Computed values

Q: What does r2SCAN+D4 give for BiSbTe3 in Pmn21?
A: The formation energy per atom is -0.16 eV atom⁻¹.

Task: estimate the r2SCAN+rVV10 result for Cu2S(101) with an AlInAs2(100) [zincblende (110)] overlayer.
Answer: work of interfacial separation 0.955 J m-2, minimum interfacial distance 2.29 Å and interfacial dipole shift 0.0604 eV

Task: estimate the r2SCAN meta-GGA result for K2InBiI6 in R3.
Answer: effective mass of electrons 0.36 m₀

Task: estimate the r2SCAN meta-GGA result for SrCa2PuO6 in R3.
Answer: net spin moment 0.20 μB/atom

Q: What does r2SCAN meta-GGA give for AgPtRhO4 in Imma?
A: The maximum phonon frequency is 631 cm^-1, the highest longitudinal-optic mode frequency at the Brillouin zone centre is 631 cm^-1, the mean phonon frequency is 365 cm^-1, the Debye temperature θ_D from the average phonon frequency is 700 K, the largest gap in the vibrational density of states (VDOS) is 84 cm^-1 and the zero-point vibrational energy is 67.8 meV/atom.

Task: estimate the r2SCAN+rVV10 result for LuBiSe3 in R3m.
Answer: computed bandgap energy 1.35 eV

Task: estimate the r2SCAN meta-GGA result for a (001) slab of Ba2TaO4 in I4/mmm (terminated by BaO over TaO2).
Answer: change in distance of the outermost Ba atoms from the slab midplane on relaxation 0.05 Å and change in distance of the outermost O atoms from the slab midplane on relaxation -0.06 Å

Task: estimate the r2SCAN meta-GGA result for YMg4Ag5 in P4/mmm.
Answer: 11 component of the elastic stiffness tensor in Voigt notation 84.7 GPa, 12 component of the elastic stiffness tensor in Voigt notation 60.0 GPa, 13 component of the elastic stiffness tensor in Voigt notation 58.3 GPa, 33 component of the elastic stiffness tensor in Voigt notation 97.9 GPa, 44 component of the elastic stiffness tensor in Voigt notation 45.3 GPa and 66 component of the elastic stiffness tensor in Voigt notation 50.7 GPa

Task: estimate the r2SCAN meta-GGA result for LaCo2Zn2 in C2/m.
Answer: ρλ figure of merit along the worst transport axis 32.0 ×10⁻¹⁶ Ω m²

Q: What does HSE06 hybrid DFT give for Ag2AuV3S6 in P-62m?
A: The largest sphere-integrated V moment magnitude is 1.26 μB.

Task: estimate the HSE06 + spin-orbit coupling result for electrons as charge carriers in InS (indium(II) sulfide) in P-6m2.
Answer: Seebeck coefficient at 900 K and a carrier concentration of 1e+18 cm⁻³ -430 μV/K, Seebeck coefficient at 900 K and a carrier concentration of 1e+19 cm⁻³ -240 μV/K and Seebeck coefficient at 900 K and a carrier concentration of 1e+20 cm⁻³ -108 μV/K

Q: What does r2SCAN meta-GGA give for RbVO2(IO3)2 in P-1?
A: The 45 component of the elastic stiffness tensor in Voigt notation is 1.0 GPa, the 46 component of the elastic stiffness tensor in Voigt notation is -0.4 GPa and the 56 component of the elastic stiffness tensor in Voigt notation is -4.3 GPa.

Q: What does r2SCAN meta-GGA give for La2Pd4Ge3Sb in P-4m2?
A: The absolute value of the nuclear quadrupole coupling constant of antimony is 227 MHz and the maximum antimony nuclear quadrupole resonance (NQR) frequency is 68.2 MHz.

Q: What does r2SCAN+rVV10 give for AgBi2 in C2/m?
A: The N_4d(E_F) of Ag in states/(eV·Ag atom) is 0.060, the N_6s(E_F) of Bi in states/(eV·Bi atom) is 0.030 and the N_6p(E_F) of Bi in states/(eV·Bi atom) is 0.50.

Q: What does r2SCAN meta-GGA give for a (10-11) slab of EuAg5 in P6/mmm (terminated by Ag over Ag and Ag)?
A: The electron work function is 4.05 eV.

Q: What does r2SCAN meta-GGA give for In2SbGaAlAs5 in Cm (+3% uniaxial strain parallel to [001])?
A: The E_strain is 4.341 meV/atom and the uniaxial stress (tension positive) is 1.798 GPa.